First-principles data

BaYAgS3 in P21/m, monoclinic / r2SCAN+rVV10 / shear modulus 29.5 GPa / Young's modulus 74.8 GPa / Poisson ratio 0.27 / density 4.78 g/cm³ / hydrostatic bulk modulus 52.0 GPa / universal anisotropy index 0.72
WMoSe2Te2 in P-3m1, trigonal, Nb on the W site, 1 out of 6 / RS-DDH / calculated widest gap near the Fermi level 0.410 eV / calculated gap between filled and empty levels 0.000 eV
AlB3N4 in Amm2, orthorhombic / GGA-PBEsol (remark: doubtful) / hole mass (harmonic mean over directions) 1.508 m_e
SrMgCu4Sn2 in R-3m, rhombohedral / r²SCAN / energy of formation -0.15 eV per atom
Mg4HgZnO6 in C2/m, monoclinic / HSE / calculated smallest direct gap 2.938 eV
Nb2CoIrSn2 in Pm, monoclinic / r²SCAN / energy of formation -0.46 eV per atom
UPd2Si2 in I4/mmm, tetragonal / r²SCAN / states at Fermi level with spin-orbit coupling 0.75 per eV per atom
Ag3InAl2Se6 in I-4, tetragonal / r2SCAN+rVV10 / energy above hull 1 meV/atom / cohesive energy 3.63 eV/atom / density 5.28 g/cm³
W3Sn in Pm-3n / optPBE-vdW / reflectance at 589 nm 57.44 % / refractive index at 589 nm 4.386 / extinction coefficient at 589 nm 3.495 / refractive index at 193 nm 1.998 / extinction coefficient at 193 nm 2.430
Tl9YTe6 in I4/m, tetragonal / r2SCAN+rVV10 / field gradient Vzz (Y) -3.14 ×10²¹ V/m² / field gradient's asymmetry (Y) 0.00
BaSrBiSbO6 in R3 / r²SCAN / energy above hull 21 meV/atom / cohesive energy 4.79 eV/atom / density 7.08 g/cm³ / formation energy with spin-orbit coupling -2.165 eV/atom
CaZn2Al in R-3m, rhombohedral / PET-OMAD-S (machine-learned potential) / bulk modulus 49 GPa